[r2SCAN with the coupling to phonons] BaNi2P2 (space group I4/mmm, no. 139): γ (r2SCAN) = 12.74 mJ/(mol K²)
[r2SCAN with the coupling to phonons] Cu2Te2Se (space group P-1, no. 2): γ (r2SCAN) = 3.79 mJ/(mol K²)
[r2SCAN with the coupling to phonons] ScHf3N4 (space group R-3m, no. 166): γ (r2SCAN) = 8.61 mJ/(mol K²)
[r2SCAN with the coupling to phonons] Tm3N2S (space group P-3m1, no. 164): γ (r2SCAN) = 2.88 mJ/(mol K²)
[r2SCAN with the coupling to phonons] Nb3MoSe8 (space group Pm, no. 6): γ (r2SCAN) = 48.78 mJ/(mol K²)
[r2SCAN with the coupling to phonons] ZrTa2C3 (space group Immm, no. 71): γ (r2SCAN) = 6.73 mJ/(mol K²)
[r2SCAN with the coupling to phonons] Pd5P2 (space group C2/c, no. 15): γ (r2SCAN) = 7.25 mJ/(mol K²)
[r2SCAN with the coupling to phonons] Tb5SbTe5 (space group C2/m, no. 12): γ (r2SCAN) = 10.05 mJ/(mol K²)
[r2SCAN with the coupling to phonons] DyIrGe (space group Pnma, no. 62): γ (r2SCAN) = 3.00 mJ/(mol K²)
[r2SCAN with the coupling to phonons] SmAuGa (space group Pnma, no. 62): γ (r2SCAN) = 5.24 mJ/(mol K²)
[r2SCAN with the coupling to phonons] Zr4N3H (space group Pm-3m, no. 221): γ (r2SCAN) = 14.22 mJ/(mol K²)
[r2SCAN with the coupling to phonons] Y4ThAs5 (space group Immm, no. 71): γ (r2SCAN) = 5.61 mJ/(mol K²)
[r2SCAN with the coupling to phonons] Cr3Si-type V3As: γ (r2SCAN) = 5.31 mJ/(mol K²)
[r2SCAN with the coupling to phonons] Hf2Zr2N3 (space group C2/m): γ (r2SCAN) = 8.64 mJ/(mol K²)
[r2SCAN with the coupling to phonons] Hf5BN4 (space group I4/m): γ (r2SCAN) = 8.14 mJ/(mol K²)